1. BiFMoO4 (space group C2/m, #12): r²SCAN B_0 46 GPa
2. Tl2UGeS4 (space group P2/m): r²SCAN+rVV10 Ge 4s PDOS per atom integrated over occupied states 1.9, band center ε_4s − E_VBM of occupied Ge states -6.68 eV, Ge 4p PDOS per atom integrated over occupied states 1.7, S 3p PDOS per atom integrated over occupied states 4.5, band center ε_3p − E_VBM of occupied S states -3.22 eV
3. Nb6O16Sr (space group Amm2, #38): LDA (remark: doubtful: it includes the strain energy of another functional's geometry) E_f -2.97 eV/atom
4. Ga2Rh3Y (space group P6/mmm, #191): r²SCAN stiffness matrix element C11 253 GPa, stiffness matrix element C12 86.4 GPa, stiffness matrix element C13 124 GPa, stiffness matrix element C33 302 GPa, stiffness matrix element C44 83.5 GPa
5. Mg3Ti2 (space group R-3m): LDA DOS near E_F (about ±0.2 eV) 0.775 states/eV per atom
6. Be3Zn5S5Se3 (space group P3m1): GGA-PBEsol lowest optical phonon frequency at Γ (imaginary shown as negative) 32.51 cm^-1, ε_∞ (isotropic average) 6.293, direction-averaged n(0) 2.509, birefringence (n_e − n_o) 0.013
7. C15H16N5O3 (space group P-1, #2): r²SCAN+rVV10 E above hull 259 meV/atom, cohesive energy (E_coh) 4.89 eV/atom, volumetric mass density 1.50 g/cc
8. TiV2W (space group Immm): r²SCAN+rVV10 atomic volume 14.7 Å^3/atom
9. PdFeOTe (space group P4/nmm), at 1.5 GPa: r²SCAN (remark: doubtful: it relaxed to a cell whose proportions differ from the given one's by over 8%) DOS near E_F (about ±0.2 eV) 0.441 states/eV per atom, spin polarization near the Fermi level -28.69 %, largest on-site spin moment 3.806 μ_B
10. Al3Co2PdZr3 (space group P-62m, #189), (10-10) face, 12.0 Å film: r²SCAN mean nearest-neighbour (NN) spacing 2.548 Å, height difference between the highest and lowest nuclei in the film 10.69 Å, separation of the closest pair of atoms 2.484 Å
11. BiMg2O6V (space group Cmcm, #63), holes: r²SCAN + SOC peak τ-scaled power factor σS²/τ at room temperature 12 ×10¹⁰ W/(m K² s), peak τ-scaled power factor σS²/τ at 600 K 21 ×10¹⁰ W/(m K² s), peak τ-scaled power factor σS²/τ at 900 K 29 ×10¹⁰ W/(m K² s)
12. O3SiZn (space group Pbca, #61): r²SCAN splitting of the top two valence bands 0.00 eV
13. AgCs (space group Fm-3m, #225): r²SCAN total magnetic moment per atom 0.00 Bohr magnetons per atom
14. Pt2ZnAl2 (space group P4/mbm): r²SCAN ω_p 5.74 eV, RMS Fermi velocity 9.05 ×10⁵ m/s, ρ_0λ product 14.8 ×10⁻¹⁶ Ω m², ω_p,min 5.07 eV, largest intraband plasma frequency 6.04 eV, ρλ along the most favorable axis 14.3 ×10⁻¹⁶ Ω m²
15. Ni3O8Zn2 (space group C2/m, #12): r²SCAN+U + SOC (remark: The undoped crystal's own electrons and holes change the coefficient by 10 μV/K or more up to 10¹⁹ per cm³ at 900 K, and the second set's often at heavier doping and lower temperature too. Those values hang on the gap, and on giving electrons and holes the same relaxation time. HSE06 gives these bands a gap of 2.32 eV) intrinsic Seebeck coefficient at 600 K with DOS scattering -321 μV/K, intrinsic Seebeck coefficient at 900 K with DOS scattering -132 μV/K
16. B2Pu (space group P6/mmm, #191): r²SCAN reflectivity at 450 nm 51 %, reflectivity at 550 nm 57 %, reflectivity at 633 nm 57 %, reflectivity at 650 nm 58 %
17. GeP2Sc6Se3 (space group C2/m, #12): r²SCAN stiffness matrix element C44 81.9 GPa, stiffness matrix element C55 55.2 GPa, stiffness matrix element C66 51.1 GPa, stiffness matrix element C15 15.3 GPa, stiffness matrix element C25 -7.2 GPa, stiffness matrix element C35 -5.5 GPa
18. BiLiO2 (space group Ibam, #72), holes: HSE06 + SOC S (300 K, doping 1e+18 cm⁻³) 607 μV/K, S (300 K, doping 1e+19 cm⁻³) 409 μV/K, S (300 K, doping 1e+20 cm⁻³) 211 μV/K, S (300 K, doping 1e+21 cm⁻³) 37 μV/K
19. AgAl2CaGa2 (space group P-3m1, #164): r²SCAN nearest-neighbour Ga–Al distance 2.57 Å, nearest-neighbour Ag–Al distance 2.85 Å, nearest-neighbour Ca–Ga distance 3.07 Å
20. AlAuOSe (space group P4/nmm, #129): rev-vdW-DF2 atomic volume 15.9 Å^3/atom
21. Nb (space group Cccm, #66): r²SCAN ρ(300 K) 37.0 uOhm cm; vs expt.: Nb (Im-3m): resistivity 12.5 μΩ cm (standard conditions)
22. Al3Fe4GaGe4 (space group I4mm, #107): PBEsol+DMFT largest persistent d-electron local moment in the paramagnet 0.260 μ_B, highest instantaneous on-site magnetic moment of the d electrons 1.669 μ_B, quasiparticle mass renormalisation 1.344
23. Ag2Se4SiSr (space group I222, #23): r²SCAN and r²SCAN+rVV10 (remark: signs depend on the cell's orientation) linear electrooptic coefficient r52 (electronic only) 0.33 pm/V, linear electrooptic coefficient r41 (electronic only) 0.35 pm/V, linear electrooptic coefficient r63 (electronic only) 0.29 pm/V
24. K3MoO7P (space group C2/m, #12), holes: r²SCAN + SOC (remark: The holes are so heavy that they may hop rather than move in bands, which the calculation assumes) peak τ-scaled power factor σS²/τ at room temperature 1.8 ×10¹⁰ W/(m K² s), peak τ-scaled power factor σS²/τ at 600 K 1.2 ×10¹⁰ W/(m K² s), peak τ-scaled power factor σS²/τ at 900 K 1.2 ×10¹⁰ W/(m K² s)
25. GaPdSr (space group Pnma, #62): r²SCAN L* (CIELAB colour) 80, a* -3, CIE 1976 b* coordinate 9, colour coordinate C* (CIELAB) 9
26. KHC3O2 (space group P21/c, #14): r²SCAN average partial charge on potassium by Bader partitioning 0.88 e, average partial charge on hydrogen by Bader partitioning 0.04 e, average partial charge on carbon by Bader partitioning 0.53 e, average partial charge on oxygen by Bader partitioning -1.25 e
27. Br6CrCs2V (space group C2/m, #12): r²SCAN+U+rVV10 DOS effective mass m_d* of the conduction band 18 m_0, effective DOS N_c (T = 300 K) 1.9e+21 cm⁻³, gap to the next-higher conduction band in the same spin channel 1.46 eV, hole effective mass 9.7 m_0, density of states effective mass of holes 7.6 m_0, N_v at room temperature 5.3e+20 cm⁻³
28. F5O2Y3 (space group Pnma, #62), at 300 K: r²SCAN a-axis phonon thermal conductivity κ_ph 3.8 W m-1 K-1, κ_L,b 2.0 W m-1 K-1, lattice thermal conductivity κ_l in the c direction 3.0 W m-1 K-1
29. Zn4Te3Se (space group P-43m): r²SCAN+rVV10 total magnetic moment per atom 0.00 Bohr magnetons per atom
30. Pt6SbY (space group P4/mmm, #123): r²SCAN ratio of absorption cross-section to particle volume for a small sphere suspended in water at wavelengths of 400 to 700 nm 9.9 μm²/μm³, ratio of absorption cross-section to particle volume for a small sphere suspended in water at wavelengths of 700 to 1350 nm 3.3 μm²/μm³
31. C2Li2NiO6 (space group P21/c, #14): r²SCAN atomic volume 9.9 Å^3/atom
32. BaSe3Zr (space group Pnma, #62): DD-r²SCANH with spin-orbit coupling DD-r2SCANH minimum direct gap minus fundamental gap 0.00 eV